First-principles data

hexagonal ordered Ba₀.₅Sr₀.₅GaGe [P6₃/mmc, no. 194]; r²SCAN; Tc (μ* = 0.10) 7.7 K; Tc (μ* = 0.16) 5.5 K
Sn2PtSe6 [C2/m]; LDA (remark: doubtful: it includes the strain energy of another functional's geometry); formation energy from the elements -0.4 eV/atom
monoclinic CrTa₂S₅Se [Cm, no. 8], atomically thin sheet, 2 layers; rVV10; net magnetic moment μ 0.2 μB/atom
orthorhombic strontium nickel silicide SrNi₂Si [Pmmn, no. 59]; r²SCAN; F_vib including zero-point energy at 50 K 36 meV per atom; F_vib including zero-point energy at 100 K 33 meV per atom; F_vib including zero-point energy at 200 K 16 meV per atom; F_vib including zero-point energy at 298 K -12 meV per atom; F_vib including zero-point energy at 600 K -137 meV per atom; F_vib including zero-point energy at 1000 K -363 meV per atom